First-principles data

optPBE-vdW predicts that rhombohedral Hf$_4$TeS$_3$H$_4$Br$_4$ in #160 has a unit cell volume (hexagonal axes, Z = 3) of 938.3 Å³. r2SCAN+rVV10 gives rhombohedral Rb$_2$Na$_2$BaP$_2$ in #166 a unit cell volume (hexagonal axes, Z = 3) of 701.2 Å³ and a volume per atom of 33.39 Å³. GGA-PBE predicts that V3Ti3Al2C4 in P3m1 has a unit cell volume (Z = 1) of 142.3 Å³. GGA-PBEsol gives cubic tantalum(IV) carbide (TaC) in #216 a unit cell volume of 110.1 Å³ and a number of formula units Z of 4.